the Au2Pb/zinc oxide (000-1) interface was studied in r2SCAN with HSE06 band edges (remark: this method failed its lab check), where its Schottky barrier to the conduction band equals 1.20 eV and its Schottky barrier to the valence band equals 1.30 eV. Within HSE06 hybrid DFT, orthorhombic MgRuB4 (space group Pbam) is found to have a computed E_gap of 0.00 eV.